ordered Cd0.8Zn0.2Te in R3m by r2SCAN+rVV10 -> unit-cell volume (hexagonal axes, 30 atoms) 999.6 Å³
Sc2Rh3Pt3 in Pmmm by r2SCAN meta-GGA -> unit-cell volume (8 atoms) 121.9 Å³, volume per atom 15.24 Å³